Calculated properties

When La<sub>4</sub>BiO<sub>4</sub>(SO<sub>4</sub>)(OH)S<sub>2</sub> (Pc, no. 7) is calculated with DFT (r2SCAN), the magnetic moment is 0.00 Bohr magnetons per atom.

When defect chalcopyrite ZnGa<sub>2</sub>Te<sub>4</sub> is calculated with r2SCAN+rVV10, the magnetic moment is 0.00 Bohr magnetons per atom.

We ran DFT (r2SCAN) on Ti<sub>3</sub>PdO (Pm-3m, no. 221) and found that its magnetic moment is 0.22 Bohr magnetons per atom.

We ran r2SCAN+U on AgCr3O8 (C2/m) and found that its magnetic moment is 0.00 Bohr magnetons per atom.

When Cs<sub>2</sub>Hg<sub>2</sub>ZnPo<sub>4</sub> (C222, no. 21) is calculated with r2SCAN+rVV10, the magnetic moment is 0.00 Bohr magnetons per atom.

When RbAg<sub>3</sub>Nb<sub>4</sub>O<sub>12</sub> (Cm, no. 8) is calculated with DFT (r2SCAN), the magnetic moment is 0.00 Bohr magnetons per atom.

When Co<sub>3</sub>Se<sub>4</sub> (C2/m, no. 12) is calculated with DFT (PBE), the magnetic moment is 0.01 Bohr magnetons per atom.

When K<sub>3</sub>MnSbCO<sub>3</sub> (P2<sub>1</sub>, no. 4) is calculated with DFT (r2SCAN), the magnetic moment is 0.00 Bohr magnetons per atom.

We ran DFT (r2SCAN) on CsBrF<sub>2</sub> (P4/mmm, no. 123) and found that its magnetic moment is 0.00 Bohr magnetons per atom.

When Hg<sub>16</sub>Pb<sub>7</sub>Se<sub>5</sub> (P4/mmm, no. 123) is calculated with DFT (r2SCAN), the magnetic moment is 0.00 Bohr magnetons per atom.

We ran DFT (r2SCAN) on CoIrP (Pnma, no. 62) (remark: the magnetic order is undecided) and found that its magnetic moment is 0.43 Bohr magnetons per atom.

When Tl<sub>5</sub>Te<sub>3</sub> (I4/mcm, no. 140) is calculated with r2SCAN+rVV10, the magnetic moment is 0.00 Bohr magnetons per atom.